r²SCAN predicts that AgV₂S₄ (silver vanadium sulfide) [C2/m] has a unit cell volume (14 atoms) of 254.9 Å³ and a volume per atom of 18.21 Å³. GGA-PBEsol predicts that ZnMg2S3 [P3m1] has a cell volume V of 128.4 Å³, a number of formula units Z of 1 and a volume per atom of 21.39 Å³.